Computed values

DFT-HSE06 run on Ta4Mn (space group #87) (remark: without LO-TO splitting) finished: top optical phonon = 259 cm-1
DFT-r2SCAN run on Cu2Te2S (space group #12), (001) in-plane biaxial strain of +3% (remark: without LO-TO splitting) finished: top optical phonon = 255 cm-1